DFT results

When the (01-12) face of Sn2Ba3Te6 (R-3c) is calculated with DFT-r2SCAN, the surface ionisation energy is 4.61 eV.
When the (0001) surface of Mg3BiSb (P3m1) (ending in half a plane of Mg over Bi, from the bulk band edges) is calculated with r²SCAN+rVV10, the surface ionisation energy is 3.75 eV.
We ran r²SCAN+rVV10 on the (10-1) face of Ca6As3P (P21/c) (outermost layer 2 Ca, subsurface Ca, from the bulk band edges) and found that its surface ionisation energy is 3.54 eV.
We ran DFT-r2SCAN on the (11-1) surface of CaNbF7 (P21/m) (ending in F over 3 F, from the bulk band edges) and found that its surface ionisation energy is 9.92 eV.
We ran r²SCAN+rVV10 on the (110) surface of stannite Cu2ZnSiTe4 (I-42m) (ending in Cu2Te2 over ZnSiTe2, from the bulk band edges) and found that its surface ionisation energy is 5.24 eV.
We ran HLE17 on an atomically thin sheet of GeP (bilayer, 0° twist, P over deeper-lying P) and found that its ionisation energy is 6.63 eV.
When the (001) surface of Ca2MoO4 (Pbca) (ending in O over Ca, from the bulk band edges) is calculated with r²SCAN+U, the surface ionisation energy is 3.06 eV.
We ran DFT-r2SCAN on the (001) face of HfTl2S3 (P21/m) and found that its surface ionisation energy is 4.45 eV.
We ran SCAN+rVV10 on the (010) face of GaIn2P2As (Cm) (8.2 Å thick layer) and found that its surface ionisation energy is 5.34 eV.
We ran r²SCAN+U on the (01-12) face of NiGeF6 (R-3) and found that its surface ionisation energy is 9.93 eV.
We ran DFT-HSE06 on the (001) face of BaSn2O4H2 (P21/m) (outermost layer Sn, subsurface Sn and H, from the bulk band edges) and found that its surface ionisation energy is 5.60 eV.
We ran DFT-HSE06 on the (001) surface of CaFeF5 (P21/c) (ending in half a plane of F over F, Fe, F, F, F, 2 Ca, F, F, F, Fe, F, 2 F and F, from the bulk band edges) and found that its surface ionisation energy is 9.52 eV.